DFT results

When Sr2CrO3Br [P4/nmm] is calculated with r2SCAN+U+rVV10, the isochoric heat capacity CV at T = 50 K is 33.6 J/(mol K), the isochoric heat capacity CV at T = 100 K is 79.8 J/(mol K), the isochoric heat capacity CV at T = 200 K is 127.4 J/(mol K), the isochoric heat capacity CV at T = 298 K is 147.7 J/(mol K), the isochoric heat capacity CV at T = 600 K is 166.6 J/(mol K) and the isochoric heat capacity CV at T = 1000 K is 171.5 J/(mol K).
When BaSrSiO4 [P212121] is calculated with DFT-r2SCAN, the isochoric heat capacity CV at T = 50 K is 31.5 J/(mol K), the isochoric heat capacity CV at T = 100 K is 71.4 J/(mol K), the isochoric heat capacity CV at T = 200 K is 110.6 J/(mol K), the isochoric heat capacity CV at T = 298 K is 132.3 J/(mol K), the isochoric heat capacity CV at T = 600 K is 159.6 J/(mol K) and the isochoric heat capacity CV at T = 1000 K is 168.7 J/(mol K).
We ran r2SCAN+rVV10 on Au2SnF8 [P-1] and found that its isochoric heat capacity CV at T = 50 K is 63 J/(mol K), its isochoric heat capacity CV at T = 100 K is 128 J/(mol K), its isochoric heat capacity CV at T = 200 K is 197 J/(mol K), its isochoric heat capacity CV at T = 298 K is 230 J/(mol K), its isochoric heat capacity CV at T = 600 K is 261 J/(mol K) and its isochoric heat capacity CV at T = 1000 K is 270 J/(mol K).
When Li2PaWO6 [P-1] is calculated with DFT-r2SCAN, the isochoric heat capacity CV at T = 50 K is 30 J/(mol K), the isochoric heat capacity CV at T = 100 K is 79 J/(mol K), the isochoric heat capacity CV at T = 200 K is 158 J/(mol K), the isochoric heat capacity CV at T = 298 K is 198 J/(mol K), the isochoric heat capacity CV at T = 600 K is 234 J/(mol K) and the isochoric heat capacity CV at T = 1000 K is 244 J/(mol K).
When coldwellite (Pd3Ag2S) is calculated with DFT-r2SCAN, the isochoric heat capacity CV at T = 50 K is 70.2 J/(mol K), the isochoric heat capacity CV at T = 100 K is 109.2 J/(mol K), the isochoric heat capacity CV at T = 200 K is 133.8 J/(mol K), the isochoric heat capacity CV at T = 298 K is 141.6 J/(mol K), the isochoric heat capacity CV at T = 600 K is 147.6 J/(mol K) and the isochoric heat capacity CV at T = 1000 K is 148.8 J/(mol K).
We ran DFT-r2SCAN on Mn2CoAl [F-43m] and found that its isochoric heat capacity CV at T = 50 K is 10.8 J/(mol K), its isochoric heat capacity CV at T = 100 K is 43.6 J/(mol K), its isochoric heat capacity CV at T = 200 K is 77.6 J/(mol K), its isochoric heat capacity CV at T = 298 K is 88.8 J/(mol K), its isochoric heat capacity CV at T = 600 K is 96.8 J/(mol K) and its isochoric heat capacity CV at T = 1000 K is 98.8 J/(mol K).
When TiAs2O7 [C2/c] is calculated with DFT-r2SCAN, the isochoric heat capacity CV at T = 50 K is 25 J/(mol K), the isochoric heat capacity CV at T = 100 K is 71 J/(mol K), the isochoric heat capacity CV at T = 200 K is 138 J/(mol K), the isochoric heat capacity CV at T = 298 K is 176 J/(mol K), the isochoric heat capacity CV at T = 600 K is 223 J/(mol K) and the isochoric heat capacity CV at T = 1000 K is 239 J/(mol K).
We ran DFT-r2SCAN on ZnSeO4·H2O [C2/c] and found that its isochoric heat capacity CV at T = 50 K is 26.1 J/(mol K), its isochoric heat capacity CV at T = 100 K is 63.9 J/(mol K), its isochoric heat capacity CV at T = 200 K is 111.6 J/(mol K), its isochoric heat capacity CV at T = 298 K is 140.4 J/(mol K), its isochoric heat capacity CV at T = 600 K is 180.9 J/(mol K) and its isochoric heat capacity CV at T = 1000 K is 199.8 J/(mol K).
When Ba3Al2P4 [C2/c] is calculated with r2SCAN+rVV10, the isochoric heat capacity CV at T = 50 K is 65.7 J/(mol K), the isochoric heat capacity CV at T = 100 K is 126.9 J/(mol K), the isochoric heat capacity CV at T = 200 K is 185.4 J/(mol K), the isochoric heat capacity CV at T = 298 K is 204.3 J/(mol K), the isochoric heat capacity CV at T = 600 K is 218.7 J/(mol K) and the isochoric heat capacity CV at T = 1000 K is 222.3 J/(mol K).
When La3SbO7 [Cmcm] is calculated with DFT-r2SCAN, the isochoric heat capacity CV at T = 50 K is 44 J/(mol K), the isochoric heat capacity CV at T = 100 K is 106 J/(mol K), the isochoric heat capacity CV at T = 200 K is 186 J/(mol K), the isochoric heat capacity CV at T = 298 K is 224 J/(mol K), the isochoric heat capacity CV at T = 600 K is 260 J/(mol K) and the isochoric heat capacity CV at T = 1000 K is 268 J/(mol K).
When K4Be3O5 [C2/c] is calculated with DFT-r2SCAN, the isochoric heat capacity CV at T = 50 K is 54 J/(mol K), the isochoric heat capacity CV at T = 100 K is 116 J/(mol K), the isochoric heat capacity CV at T = 200 K is 181 J/(mol K), the isochoric heat capacity CV at T = 298 K is 218 J/(mol K), the isochoric heat capacity CV at T = 600 K is 270 J/(mol K) and the isochoric heat capacity CV at T = 1000 K is 287 J/(mol K).
We ran DFT-r2SCAN on Ti4GaC2 [Cmcm] and found that its isochoric heat capacity CV at T = 50 K is 13.3 J/(mol K), its isochoric heat capacity CV at T = 100 K is 53.9 J/(mol K), its isochoric heat capacity CV at T = 200 K is 110.6 J/(mol K), its isochoric heat capacity CV at T = 298 K is 137.9 J/(mol K), its isochoric heat capacity CV at T = 600 K is 163.8 J/(mol K) and its isochoric heat capacity CV at T = 1000 K is 170.8 J/(mol K).
We ran DFT-r2SCAN on ZnBeSe2 [I-42d] and found that its isochoric heat capacity CV at T = 50 K is 23.2 J/(mol K), its isochoric heat capacity CV at T = 100 K is 51.2 J/(mol K), its isochoric heat capacity CV at T = 200 K is 76.8 J/(mol K), its isochoric heat capacity CV at T = 298 K is 87.2 J/(mol K), its isochoric heat capacity CV at T = 600 K is 96.4 J/(mol K) and its isochoric heat capacity CV at T = 1000 K is 98.4 J/(mol K).
When NiCo(TeO3)2 [C2] is calculated with r2SCAN+U, the isochoric heat capacity CV at T = 50 K is 43 J/(mol K), the isochoric heat capacity CV at T = 100 K is 95 J/(mol K), the isochoric heat capacity CV at T = 200 K is 160 J/(mol K), the isochoric heat capacity CV at T = 298 K is 195 J/(mol K), the isochoric heat capacity CV at T = 600 K is 232 J/(mol K) and the isochoric heat capacity CV at T = 1000 K is 243 J/(mol K).
When Li5ReN4 [Pmmn] is calculated with DFT-r2SCAN, the isochoric heat capacity CV at T = 50 K is 14 J/(mol K), the isochoric heat capacity CV at T = 100 K is 50 J/(mol K), the isochoric heat capacity CV at T = 200 K is 128 J/(mol K), the isochoric heat capacity CV at T = 298 K is 174 J/(mol K), the isochoric heat capacity CV at T = 600 K is 225 J/(mol K) and the isochoric heat capacity CV at T = 1000 K is 240 J/(mol K).
We ran DFT-r2SCAN on Li2WO4-IV [C2/c] and found that its isochoric heat capacity CV at T = 50 K is 16.1 J/(mol K), its isochoric heat capacity CV at T = 100 K is 46.2 J/(mol K), its isochoric heat capacity CV at T = 200 K is 98.7 J/(mol K), its isochoric heat capacity CV at T = 298 K is 127.4 J/(mol K), its isochoric heat capacity CV at T = 600 K is 158.9 J/(mol K) and its isochoric heat capacity CV at T = 1000 K is 168.7 J/(mol K).